Simulation summary

1. tetragonal Li₅Ba₃Cd₂ (No. 127): r²SCAN density 3.32 g/cm³, energy above competing phases 22 meV/atom, cohesive energy 1.75 eV/atom, states at Fermi level 0.86 per eV per atom
2. tetragonal Co₃NiAl₄ (No. 123): r²SCAN nearest neighbours (Co–Al) 2.44 Å, nearest neighbours (Ni–Al) 2.48 Å
3. monoclinic SrAuScTe₃ (No. 11): r2SCAN + spin-orbit coupling (remark: The undoped crystal's own electrons and holes change the coefficient by 10 μV/K or more up to 10¹⁹ per cm³ at 600 K and up to 10¹⁹ at 900 K, and the second set's often at heavier doping and lower temperature too. Those values hang on the gap, and on giving electrons and holes the same relaxation time. r2SCAN usually makes a gap too narrow. HSE06 gives these bands a gap of 0.57 eV) undoped carriers of each sign (300 K) 9.2e+16 per cm³, undoped carriers of each sign (600 K) 2.7e+18 per cm³, undoped carriers of each sign (900 K) 1.2e+19 per cm³
4. amorphous O₆₆.₆₇Zr₁₆.₆₇Si₁₆.₆₇, Fe-for-Si substitution, mean over sites: r²SCAN (remark: the same calculation in HSE06 failed its lab check; a learned potential made the glass) transition level above valence band (+1/0) 0.31 eV, transition level above valence band (0/-1) 1.20 eV, transition level above valence band (-1/-2) 3.16 eV, transition level above valence band (-2/-3) 4.64 eV, transition level above valence band (+1/-1) 0.76 eV
5. triclinic C₁₄H₂₆AuF₆N₁₀Ni₂O₄P (No. 2): r2SCAN+rVV10 bulk modulus 17 GPa
6. tetragonal CaAgAu₂ (No. 123): r²SCAN interband ε2 (3 eV) 5.5, interband ε2 (5 eV) 4.6
7. rhombohedral NbS₂ (No. 166): r2SCAN+rVV10 absorption of a small sphere in water (400 to 700 nm) 23 μm²/μm³, absorption of a small sphere in water (700 to 1350 nm) 7.2 μm²/μm³
8. YCr2AlO6 (R3), R3 order with 62% unlike pairs: TM (remark: not the ground state) net moment 0.60 μB/atom
9. SrCaCuGe2Si (Fmmm): r²SCAN calculated band gap 0.00 eV
10. trigonal ordered Cd₀.₇₅Hg₀.₂₅S₀.₇₅Se₀.₂₅ (No. 156): GGA-PBEsol bulk modulus 58 GPa
11. rhombohedral Cu₄SnP₁₀ (No. 160), Si-for-P substitution, site 9b at 0.17 0.83 0.33, in the growth that favours it most: r2SCAN with HSE06 band edges formation energy with Fermi level in mid gap 1.15 eV
12. hexagonal Zr₃Rh₂Sn₃ (No. 189), Sn-119 Moessbauer spectrometry: r²SCAN isomer shift against CaSnO3 or SnO2 (Sn) 1.81 mm/s, quadrupole splitting (Sn) 0.89 mm/s, field gradient Vzz (Sn) -10.5 ×10²¹ V/m², field gradient's asymmetry (Sn) 0.34
13. orthorhombic VRuIrPt (No. 47): r²SCAN unscreened plasma energy of free electrons 5.45 eV, least unscreened plasma energy over polarisations 5.10 eV, plasmonic quality −ε1/ε2 at 633 nm 0.04, sunlight absorbed by an opaque piece 30 %, daylight through a 10 nm film 7 %, width of hyperbolic range 0.00 eV
14. Sr4BiNTe (I4mm): r2SCAN shifted to the HSE06 gap + spin-orbit coupling refractive index at long wavelengths 2.62, electronic permittivity 6.89, refractive index at 589 nm 3.04, birefringence at long wavelengths 0.073, birefringence at 589 nm 0.137, onset of direct absorption at 1 per μm 1.51 eV
15. orthorhombic Tl₂VBr₅ (No. 63): r2SCAN+U+rVV10 energy above hull 27 meV/atom, density 5.57 g/cm³, formation energy with spin-orbit coupling -0.936 eV/atom
16. triclinic Sn(IO₃)₄ (No. 2): r2SCAN+rVV10 vibrational free energy (50 K) 64 meV/atom, vibrational free energy (100 K) 62 meV/atom, vibrational free energy (200 K) 49 meV/atom, vibrational free energy (298 K) 29 meV/atom, vibrational free energy (600 K) -70 meV/atom, vibrational free energy (1000 K) -256 meV/atom
17. amorphous Zr₅₇Cu₄₃ (at.%): r²SCAN (remark: a learned potential made the glass) density 7.221 g/cm³, mean coordination 12.133, mean bond length 2.954 Å, formation energy -0.029 eV/atom
18. monoclinic LaNbVO₆ (No. 5): r2SCAN+U gap slope with pressure -6.3 meV/GPa, calculated gap slope with log volume 0.89 eV, calculated least direct gap slope with log volume 0.67 eV, log moment slope with log volume 0.32, hydrostatic bulk modulus 140 GPa
19. trigonal Li₃Ni₄Ge₂ (No. 164): r²SCAN shear modulus 60 GPa, Young's modulus 153 GPa
20. orthorhombic SrIrO₄ (No. 57): r²SCAN net moment 0.00 μB/atom
21. tetragonal YTi₂Ge₂ (No. 139): DFT-LDA lowest optical phonon at the zone centre (negative if imaginary) 134.7 cm⁻¹
22. trigonal Mg₂Ga₂Se₅ (No. 164): r2SCAN+rVV10 hole mass (in the ab plane) 1.2 m_e
23. ordered inverse spinel Zn₂TiO₄, neutral Zn-site vacancy, site 4a at 0 0.24 0, Zn-rich: r²SCAN defect formation energy 5.35 eV
24. TiZn2Si (P4/mmm), +2% biaxial strain in the (001) plane: GGA-PBEsol lowest optical phonon at the zone centre (negative if imaginary) 149.8 cm⁻¹